Computed values

r²SCAN+rVV10 with HSE06 band edges run on MgWO4(010) with a TiC(100) overlayer (remark: this method failed a lab check: a barrier's change between two metals on one substrate) finished: electron barrier height = 0.764 eV, hole barrier height = 4.05 eV